According to r2SCAN, ScMg3Zr2 in C2/m has a Vzz(Sc) of -1.99 ×10²¹ V/m², a scandium electric field gradient (EFG) asymmetry parameter of 0.07, an absolute value of the nuclear quadrupole coupling constant of scandium of 10.6 MHz and a highest NQR transition frequency for Sc of 2.26 MHz.